[PBE] TiPtCoAl (P4mm): cell volume (Z = 1) = 56.07 Å³, volume per atom = 14.02 Å³